Simulation summary

We ran DFT (r2SCAN) on orthorhombic CoMn₃V₄ in #47 and found that its site moments (Co) is 1.12 μB.